DFT results

Calculations on BaYMnS4 (space group P-1, No. 2) with r2SCAN meta-GGA yield a band centre from the valence band top (filled shells, S 3p) of -2.52 eV.

With r2SCAN meta-GGA, we obtain for Ag5BiSe4 (space group Immm, No. 71) a band centre from the valence band top (filled shells, Se 4p) of -3.25 eV.

With r2SCAN meta-GGA, we obtain for NaAgGa2S4 (space group I-4, No. 82) a band centre from the valence band top (filled shells, S 3p) of -2.39 eV.

Calculations on SrYAuTe3 (space group Cmcm, No. 63) with r2SCAN+rVV10 yield a band centre from the valence band top (filled shells, Te 5p) of -2.77 eV.